{"compound": "TiSe", "space_group": "P-6m2, hexagonal", "method": "PBEsol", "S(298.15 K) [J/(mol K)]": 52.10}
{"compound": "SrAl2P2", "space_group": "P6_3/mmc, hexagonal", "method": "PET-OMAD-S (machine-learned potential)", "S(298.15 K) [J/(mol K)]": 132.40}